formula; symmetry; theory; unit cell volume (40 atoms) [Å³]
cubic TlK₂SbBr₆; Fm-3m, no. 225; DFT (PBE); 1711